| Compound | Space group | Theory | Result |
|---|---|---|---|
| orthorhombic Ba6Pd2Ga | Fmmm, #69 | r2SCAN+rVV10 | layer thickness between outermost nuclei 3.80 Å; layer spacing in the crystal 7.65 Å; shortest contact between layers 4.76 Å |
| rhombohedral SrRh2Zn | R-3m, #166 | HSE06 | lowest optical phonon at the zone centre (negative if imaginary) 48.14 cm⁻¹ |